DFT results

crystal; space group; functional; net moment [μB/formula unit]
Ca2YFe6As6; No. 139; r²SCAN; 0.00